Calculated properties

r2SCAN gives W3Mn2C in P4132 a unit-cell volume (Z = 4) of 318.5 Å³.
MACE-MPA-0 (machine-learned potential) predicts that Ag₂CdCl₄ in C2/m, no. 12 has a cell volume V of 371.2 Å³ and a number of formula units Z of 2.
PBEsol+D3(BJ) gives Ca₂C₃ in Pnnm, no. 58 a unit cell volume (Z = 2) of 161.2 Å³.
r2SCAN+rVV10 predicts that Cd₂Al₄Cr₃Te₁₂ in C2/m, no. 12 has a unit cell volume of 1279 Å³ and a number of formula units Z of 2.
r2SCAN gives IrAl₅ in P4/mmm, no. 123 a volume of the conventional unit cell (Z = 1) of 91.83 Å³ and a volume per atom of 15.31 Å³.
WC predicts that BaBiSeS in R3m, no. 160 has a cell volume V (hexagonal axes, Z = 3) of 356.6 Å³ and a volume per atom of 29.72 Å³.
r2SCAN+rVV10 predicts that PaHSeI in R3m, no. 160 has a unit-cell volume (hexagonal axes, 12 atoms) of 296.0 Å³.
r2SCAN+rVV10 predicts that K₈H₃Br₄Cl in R3̄m, no. 166 has a unit cell volume (hexagonal axes) of 1446 Å³ and a number of atoms in the cell of 48.
PBEsol predicts that Na₂LaBiSe₄ in P2/m, no. 10 has a cell volume V (8 atoms) of 216.4 Å³ and a volume per atom of 27.05 Å³.
PBEsol predicts that Ca₃PSb in Pmmn, no. 59 has a conventional cell volume of 280.5 Å³ and a number of atoms in the cell of 10.
PET-OMat-S (machine-learned potential) predicts that U2Cu4As5 in I4/mmm has a unit-cell volume (Z = 2) of 388.4 Å³.
PBEsol predicts that Fe₂RuGa in Fm3̄m, no. 225 has a volume of the conventional unit cell (16 atoms) of 197.9 Å³.
SevenNet-l3i5 (machine-learned potential) predicts that MgCdTe2 in R3m has a unit cell volume (hexagonal axes, 12 atoms) of 426.0 Å³.
PBEsol predicts that BaZrV₂O₈ in P3̄m1, no. 164 has a volume of the conventional unit cell (Z = 1) of 197.5 Å³.
PBEsol gives Cd2SnGeP4 in I-4 a volume of the unit cell of 377.0 Å³ and a number of atoms in the cell of 16.
PBE gives ordered Hf₀.₅Ti₀.₅O₂ in I4̄m2, no. 119 a unit-cell volume of 156.7 Å³ and a number of atoms in the cell of 12.
r2SCAN gives TbAu₂Al₂ in P4/nmm, no. 129 a unit cell volume of 194.7 Å³ and a number of formula units Z of 2.
vdW-DF-cx predicts that HgGaTe2 in I4/mcm has a cell volume (Z = 4) of 426.1 Å³ and a volume per atom of 26.63 Å³.
rev-vdW-DF2 gives W2Ta2SSe7 in P3m1 a unit cell volume of 252.1 Å³ and a number of atoms in the cell of 12.
Stillinger-Weber (force field) predicts that Zn₃S₂Se in R3, no. 146 has a unit cell volume (hexagonal axes) of 756.4 Å³ and a number of formula units Z of 6.
r2SCAN gives LuPdAl in Pnma a unit cell volume of 226.6 Å³ and a number of atoms in the cell of 12.
PBEsol predicts that CdZn3Se4 in Pmm2 has a unit cell volume of 189.4 Å³ and a number of formula units Z of 1.
r2SCAN+SOC predicts that Ag₇CuAu in Cm, no. 8 has a volume of the conventional unit cell (18 atoms) of 300.1 Å³ and a volume per atom of 16.67 Å³.
r2SCAN predicts that TiOsGe in Ima2 has a cell volume V (Z = 12) of 538.6 Å³.
LDA predicts that GaAlNSb in R3m, no. 160 has a unit-cell volume (hexagonal axes, 12 atoms) of 212.7 Å³ and a volume per atom of 17.73 Å³.
PBEsol predicts that Ti₅VCrBi in R3m, no. 160 has a unit-cell volume (hexagonal axes) of 385.9 Å³ and a number of formula units Z of 3.
r2SCAN gives Tb₆IrSe₅ in C2/m, no. 12 a unit cell volume of 594.0 Å³ and a number of atoms in the cell of 24.
r2SCAN gives MgPtMoO₆ in P6₃22, no. 182 a conventional cell volume (Z = 2) of 207.2 Å³ and a volume per atom of 11.51 Å³.
LDA gives KIrS2 in R3m a conventional cell volume (hexagonal axes) of 228.7 Å³ and a number of formula units Z of 3.
optB88-vdW gives Zr2TeSe in Imma a cell volume V of 398.6 Å³, a number of formula units Z of 4 and a volume per atom of 24.91 Å³.
r2SCAN gives TiZr3Cu2 in P4mm a unit cell volume of 109.5 Å³, a number of formula units Z of 1 and a volume per atom of 18.25 Å³.
MS1 gives Sc₂NbAlC in P4/mmm, no. 123 a unit cell volume (Z = 1) of 86.61 Å³.